Calculated properties

Calculations on Heusler LuPd2Sn with r2SCAN yield an energy above the hull (EAH) of 0.0 meV per atom, a cohesive energy (E_coh) of 4.84 eV per atom, an electronic density of states at the Fermi level N(EF) of 0.40 per eV per atom, a γ_band of 3.76 mJ/(mol K²), a D_calc of 11.36 g cm⁻³ and a SOC-corrected formation energy of -0.887 eV per atom.

Calculations on ZrFe2BC (Cmcm) with r2SCAN yield an energy above the hull (EAH) of 149 meV per atom, a cohesive energy (E_coh) of 6.16 eV per atom, an electronic density of states at the Fermi level N(EF) of 0.36 per eV per atom, a γ_band of 4.20 mJ/(mol K²) and a D_calc of 6.84 g cm⁻³.

Calculations on BaCeCuS4 (P21/m) with r2SCAN yield an energy above the hull (EAH) of 30 meV per atom, a cohesive energy (E_coh) of 4.79 eV per atom, an electronic density of states at the Fermi level N(EF) of 0.19 per eV per atom, a γ_band of 3.15 mJ/(mol K²) and a D_calc of 4.85 g cm⁻³.

Calculations on CoRh5 (P2/m) with r2SCAN yield an energy above the hull (EAH) of 30 meV per atom, a cohesive energy (E_coh) of 5.30 eV per atom, an electronic density of states at the Fermi level N(EF) of 1.11 per eV per atom, a γ_band of 15.78 mJ/(mol K²) and a D_calc of 11.87 g cm⁻³.

Calculations on BaPd2Sn5 (Immm) with r2SCAN yield an energy above the hull (EAH) of 119 meV per atom, a cohesive energy (E_coh) of 3.75 eV per atom, an electronic density of states at the Fermi level N(EF) of 0.42 per eV per atom, a γ_band of 7.92 mJ/(mol K²), a D_calc of 7.52 g cm⁻³ and a SOC-corrected formation energy of -0.425 eV per atom.

With r2SCAN, we obtain for Sr2NiRh4Sn3 (P-4m2) an energy above the hull (EAH) of 58 meV per atom, a cohesive energy (E_coh) of 4.50 eV per atom, an electronic density of states at the Fermi level N(EF) of 0.54 per eV per atom, a γ_band of 12.8 mJ/(mol K²), a D_calc of 7.92 g cm⁻³ and a SOC-corrected formation energy of -0.515 eV per atom.

With r2SCAN, we obtain for Y4Pd15Sn (P4/mmm) an energy above the hull (EAH) of 2 meV per atom, a cohesive energy (E_coh) of 4.87 eV per atom, an electronic density of states at the Fermi level N(EF) of 0.26 per eV per atom, a γ_band of 12.4 mJ/(mol K²), a D_calc of 10.15 g cm⁻³ and a SOC-corrected formation energy of -0.799 eV per atom.

With r2SCAN, we obtain for Y2Ir2Zn (Immm) an energy above the hull (EAH) of 0.0 meV per atom, a cohesive energy (E_coh) of 5.63 eV per atom, an electronic density of states at the Fermi level N(EF) of 0.47 per eV per atom, a γ_band of 5.55 mJ/(mol K²), a D_calc of 10.46 g cm⁻³ and a SOC-corrected formation energy of -0.832 eV per atom.

Calculations on CoNiPd (C2/m) with r2SCAN yield an energy above the hull (EAH) of 51 meV per atom, a cohesive energy (E_coh) of 4.47 eV per atom, an electronic density of states at the Fermi level N(EF) of 0.77 per eV per atom, a γ_band of 5.46 mJ/(mol K²) and a D_calc of 10.15 g cm⁻³.

With r2SCAN, we obtain for Ce3Ga4Cl (I4/mcm) an energy above the hull (EAH) of 0.0 meV per atom, a cohesive energy (E_coh) of 4.14 eV per atom, an electronic density of states at the Fermi level N(EF) of 0.44 per eV per atom, a γ_band of 8.24 mJ/(mol K²) and a D_calc of 6.62 g cm⁻³.

With r2SCAN, we obtain for MgRh4Zn2Sn (R-3m) an energy above the hull (EAH) of 11 meV per atom, a cohesive energy (E_coh) of 4.27 eV per atom, an electronic density of states at the Fermi level N(EF) of 0.30 per eV per atom, a γ_band of 5.60 mJ/(mol K²), a D_calc of 9.85 g cm⁻³ and a SOC-corrected formation energy of -0.554 eV per atom.

With r2SCAN+rVV10, we obtain for BaSr3Ir (P21) an energy above the hull (EAH) of 16 meV per atom, a cohesive energy (E_coh) of 3.28 eV per atom, an electronic density of states at the Fermi level N(EF) of 0.61 per eV per atom, a γ_band of 7.15 mJ/(mol K²), a D_calc of 4.33 g cm⁻³ and a SOC-corrected formation energy of -0.120 eV per atom.